| formula | space group | theory | remark | ΔH_mix relative to ZrSn2S4Se2 (Cm) and ZrPt2S4Se2 (Cm) [meV atom⁻¹] |
|---|---|---|---|---|
| ZrSnPtS4Se2 | Cm | rVV10 | doubtful: the cell and its end members may not have kept one structure | 9.175 |